First-principles data

Fe4SiTa2Zn in P4/mmm (temperature: 300) was studied in Boltzmann equation in r²SCAN+rVV10, where its r²SCAN+rVV10 κl,avg at T = 300 K equals 20.8 W/m-K, its smallest eigenvalue of the κL tensor at 300 K (r2SCAN-BTE) equals 19.08 W/m-K, its ratio of κL in the most conductive direction to that in the least conductive at 300 K (Boltzmann transport, r²SCAN) equals 1.13, its r2SCAN Boltzmann-equation mean phonon linewidth relative to frequency at 300 K equals 0.33 % and its relative coherence contribution to the lattice thermal conductivity at 300 K (BTE, r2SCAN) equals 0.48 %.